[PET-MAD-S 1.6 (machine-learned potential)] Mo5Ta (P2/m, no. 10): unit-cell volume (6 atoms) = 96.52 Å³
[r2SCAN] Au4LiNa (F-43m, no. 216): unit-cell volume = 470.6 Å³, number of atoms in the cell = 24
[bond-order (force field)] ZnCdTe2 (P3m1, no. 156): unit-cell volume = 122.8 Å³, number of formula units Z = 1
[PBE] SnTiBa2O6 (P4/mmm, no. 123): unit-cell volume = 139.1 Å³, number of formula units Z = 1
[r²SCAN+U] SnMnSr2O6 (P4/mmm, no. 123): unit-cell volume (Z = 1) = 122.4 Å³
[r²SCAN+rVV10] VTi2KO6 (C2/m, no. 12): unit-cell volume = 521.6 Å³, number of atoms in the cell = 40, volume per atom = 13.04 Å³
[WC] ZrHfN2 (P4/mmm, no. 123): unit-cell volume = 46.74 Å³, number of formula units Z = 1, volume per atom = 11.68 Å³
[r2SCAN] V2LiF7 (C2/c, no. 15): unit-cell volume (Z = 4) = 447.2 Å³